Calculated properties

Calculations on orthorhombic V2NbMoSi4 [#25] with HSE06 yield a cell volume V (8 atoms) of 111.9 Å³ and a volume per atom of 13.99 Å³.